r2SCAN gives CaLaPt2Zn4 [Amm2, #38] an average Bader charge of Ca of 1.39 e, an average Bader charge of La of 1.48 e, an average Bader charge of Pt of -1.43 e and an average Bader charge of Zn of -0.01 e.

r2SCAN predicts that Ca2Pt4Ge3As [P-4m2, #115] has an average Bader charge of Ca of 1.47 e, an average Bader charge of Pt of -1.00 e, an average Bader charge of Ge of 0.37 e and an average Bader charge of As of -0.04 e.

r2SCAN gives MgRh2Zn2Ga2 [R-3m] an average Bader charge of Mg of 1.61 e, an average Bader charge of Rh of -1.20 e, an average Bader charge of Zn of 0.23 e and an average Bader charge of Ga of 0.17 e.

r2SCAN predicts that TiVRhAl [F-43m, #216] has an average Bader charge of Ti of 1.28 e, an average Bader charge of V of 0.37 e, an average Bader charge of Rh of -2.75 e and an average Bader charge of Al of 1.10 e.

r2SCAN gives PdBi [P21/c, #14] an average Bader charge of Pd of -0.41 e and an average Bader charge of Bi of 0.41 e.

r2SCAN gives VCoP [Pnma] an average Bader charge of V of 1.18 e, an average Bader charge of Co of -0.14 e and an average Bader charge of P of -1.04 e.

r2SCAN+rVV10 gives TlCa2ScBr8 [P2/m, #10] an average Bader charge of Tl of 0.69 e, an average Bader charge of Ca of 1.58 e, an average Bader charge of Sc of 1.94 e and an average Bader charge of Br of -0.72 e.

r2SCAN+rVV10 predicts that Rb2CdPH [P21/m, #11] has an average Bader charge of Rb of 0.75 e, an average Bader charge of Cd of 0.37 e, an average Bader charge of P of -1.32 e and an average Bader charge of H of -0.56 e.

r2SCAN predicts that CaLaRhPd [Amm2, #38] has an average Bader charge of Ca of 1.33 e, an average Bader charge of La of 1.32 e, an average Bader charge of Rh of -1.38 e and an average Bader charge of Pd of -1.27 e.

r2SCAN gives Y2AgGe3 [Fmmm, #69] an average Bader charge of Y of 1.66 e, an average Bader charge of Ag of -0.79 e and an average Bader charge of Ge of -0.84 e.

r2SCAN predicts that Y3Rh2Ga9 [Immm, #71] has an average Bader charge of Y of 1.62 e, an average Bader charge of Rh of -0.96 e and an average Bader charge of Ga of -0.33 e.

r2SCAN+rVV10 predicts that C10H12Br4CoN2 [P-1, #2] has an average Bader charge of N of -1.35 e, an average Bader charge of H of 0.19 e, an average Bader charge of Co of 1.01 e, an average Bader charge of C of 0.20 e and an average Bader charge of Br of -0.65 e.

r2SCAN gives Ti3Ir4In [P4/mmm] an average Bader charge of Ti of 1.57 e, an average Bader charge of Ir of -1.33 e and an average Bader charge of In of 0.61 e.

r2SCAN predicts that CePdIn2 [Cmcm, #63] has an average Bader charge of Ce of 1.39 e, an average Bader charge of Pd of -1.10 e and an average Bader charge of In of -0.14 e.

r2SCAN+rVV10 predicts that C6H8Ag2N4O6S [P-1, #2] has an average Bader charge of Ag of 0.69 e, an average Bader charge of C of 0.43 e, an average Bader charge of O of -1.36 e, an average Bader charge of N of -0.76 e, an average Bader charge of H of 0.40 e and an average Bader charge of S of 4.03 e.

r2SCAN predicts that MoPd6Au [P4/mmm] has an average Bader charge of Mo of 1.12 e, an average Bader charge of Pd of -0.15 e and an average Bader charge of Au of -0.23 e.